- Zr2TiAl3 (P63/mmc): r²SCAN unit-cell volume (12 atoms) 221.2 Å³, volume per atom 18.43 Å³
- Ti (titanium) (P6/mmm): HSE unit-cell volume (3 atoms) 50.79 Å³
- TaRu3 (R-3m): GGA-PBE unit-cell volume (hexagonal axes, Z = 9) 532.7 Å³, volume per atom 14.80 Å³
- InGaAl5Sb7 (R3m): r²SCAN unit-cell volume (hexagonal axes) 1267 Å³, number of formula units Z 3, volume per atom 30.16 Å³
- AlB5P5As (Pm): HSE unit-cell volume 158.5 Å³, number of atoms in the cell 12, volume per atom 13.21 Å³
- half-Heusler TiCoSn: RPBE unit-cell volume 216.2 Å³, number of atoms in the cell 12, volume per atom 18.02 Å³
- BeAg2SnTe3Se (P1): SOGGA unit-cell volume 220.1 Å³, number of atoms in the cell 8, volume per atom 27.51 Å³
- K2ZrI4Br2 (I4/m): HSE unit-cell volume (Z = 2) 748.6 Å³
- PbGe8Si3 (P3m1): r²SCAN unit-cell volume (12 atoms) 280.3 Å³
- CoPt3 (Pm-3m): PET-OMat-S (machine-learned potential) unit-cell volume (4 atoms) 58.52 Å³
- ZrNbN2 (P3m1): DFT-LDA unit-cell volume (Z = 1) 54.68 Å³
- Ca2AuZn3 (R-3m): HSEsol+SOC unit-cell volume (hexagonal axes, 18 atoms) 354.7 Å³
- Na3Sr2TcO6 (C2/m): r²SCAN unit-cell volume (24 atoms) 335.3 Å³
- In2PSb (P3m1): PET-OMAD-S (machine-learned potential) unit-cell volume (4 atoms) 119.0 Å³, volume per atom 29.75 Å³
- vacancy-ordered double perovskite cesium hexachlorostannate(IV): MACE-MPA-0+D3(BJ) (machine-learned potential) unit-cell volume 1124 Å³, number of atoms in the cell 36, volume per atom 31.23 Å³
- Co3Al (Fm-3m): r²SCAN unit-cell volume 180.5 Å³, number of atoms in the cell 16, volume per atom 11.28 Å³
- La2CuNiO6 (P-1): r2SCAN+U unit-cell volume 114.1 Å³, number of formula units Z 1
- ScBi3Se4Te2 (Cm): PET-OMAD-S+D3(BJ) (machine-learned potential) unit-cell volume (Z = 2) 541.8 Å³
- AlO(OH) (aluminum oxide hydroxide) (Pmn21): r2SCANh unit-cell volume 56.00 Å³, number of formula units Z 2, volume per atom 7.000 Å³
- Ta3MoTe8 (P-6m2): rev-vdW-DF2 unit-cell volume 318.1 Å³, number of atoms in the cell 12
- AuAg3 (Cmcm): GGA-PBEsol unit-cell volume (Z = 4) 268.0 Å³, volume per atom 16.75 Å³
- WPt5 (P4/mmm): MACE-MPA-0 (machine-learned potential) unit-cell volume (Z = 1) 94.27 Å³
- Y10B14O3 (P-3m1): r²SCAN unit-cell volume (Z = 1) 338.3 Å³
- Ge2Ga2O5 (P-3m1): DFT-LDA unit-cell volume (Z = 1) 102.1 Å³